Calculated properties

1. Zr10GeBi6 (P-31m): DFT-r2SCAN ΔH_f -0.55 eV per atom
2. CsLuCoSe3 (Cmcm): r2SCAN+rVV10 average volume per atom 28.3 Å³/atom
3. Sr4SiAs4 (P42/nmc): r2SCAN+rVV10 bulk modulus K 48 GPa
4. Ti3ZnAl2 (P4/mmm): DFT-PBEsol average volume per atom 15.4 Å³/atom
5. ZnGaAlSe4 (I-4), electron transport: r2SCAN + SOC maximum PF/τ at 300 K 5.3 ×10¹⁰ W/(m K² s), maximum PF/τ at 600 K 18 ×10¹⁰ W/(m K² s), maximum PF/τ at 900 K 35 ×10¹⁰ W/(m K² s)
6. LiZnH3 (P21/m): DFT-r2SCAN r2SCAN band gap without spin-orbit coupling 3.78 eV
7. Cu4NiS4 (I-42m): DFT-r2SCAN copper 3d density of states at the Fermi energy per eV per copper atom 0.37, nickel 3d density of states at the Fermi energy per eV per nickel atom 1.37, sulfur 3p density of states at the Fermi energy per eV per sulfur atom 0.57
8. Bi2ZnZrO6 (R3), zinc on the zirconium site, under the most favorable growth conditions for the defect: r2SCAN with HSE06 band edges (remark: further charges may be stable) formation energy (charge +2, Fermi level at VBM) -0.43 eV, formation energy (charge -2, Fermi level at VBM) 3.76 eV
9. Tl(0001) on MgWO4(−111) (wolframite structure): r2SCAN+rVV10 (remark: this method failed a lab check: a work of adhesion's change between two substrates) separation work 0.40 J/m2, interfacial work of adhesion (bounded above by 2γ of the metal) 0.40 J/m2, equilibrium contact angle 99 deg
10. MgHg2Se3 (Imm2): the study of doping limits (r2SCAN+rVV10, against HSE06's band edges) E_C − E_F at the n-type doping limit -0.49 eV, E_pin(p-type) − E_VBM 0.13 eV, larger of the doping-limit offsets E_C − E_lim(n) and E_lim(p) − E_V 0.13 eV
11. Ni2Sn5 (C2/c): DFT-r2SCAN total DOS at the Fermi energy calculated with SOC 0.39 per eV per atom
12. Ra3CaTa2O9 (P-3m1): DFT-r2SCAN electric field gradient (EFG) V_zz at calcium nuclei -1.10 ×10²¹ V/m², η_Q(Ca) 0.00, Ca NQCC (absolute value) 1.09 MHz, highest ν_NQR(Ca) 0.233 MHz, electric field gradient (EFG) V_zz at tantalum nuclei 4.54 ×10²¹ V/m², η_Q(Ta) 0.00
13. LaCu4Ga6 (P-6m2): DFT-r2SCAN ρλ along the worst axis 16.7 ×10⁻¹⁶ Ω m²
14. Li6As2O6SeS (R3): MACE-MPA-0 (machine-learned potential) (remark: doubtful: it relaxed to a cell whose proportions differ from the given one's by over 8%) minimum optical phonon frequency ω_min at the Γ point (imaginary modes negative) 36.64 cm-1
15. Fr3Ni2F7 (I4/mmm): r2SCAN+U effective mass of electrons in the (001) plane 3.8 m_e
16. ZnNiP2O7 (P-1), at 300 K: r2SCAN+U lattice component of thermal conductivity (κ_l) 3.9 W/mK, κ_lat without phonon-isotope scattering 3.9 W/mK, lattice thermal conductivity κ_L for 100 nm grains 2.8 W/mK, phonon thermal diffusivity 1.5 mm²/s, C_V/V 2.56 MJ/(m³ K), heat-capacity-weighted anharmonic linewidth (% of frequency) 2.3